formula; space group; method; remark; result
trithorium tetranitride (Th3N4); R-3m; r2SCAN + SOC; -; S (undoped, 900 K) -97 μV/K
Sr2PdTiO6; I4/m; r2SCAN + SOC; The undoped crystal's own electrons and holes change the coefficient by 10 μV/K or more up to 10¹⁸ per cm³ at 600 K and up to 10¹⁹ at 900 K, and the second set's often at heavier doping and lower temperature too. Those values, of which some even have their sign reversed, hang on the gap, and on giving electrons and holes the same relaxation time. r2SCAN usually makes a gap too narrow. HSE06 gives these bands a gap of 2.27 eV; "S (undoped, 600 K) -721 μV/K; S (undoped, 900 K) -496 μV/K"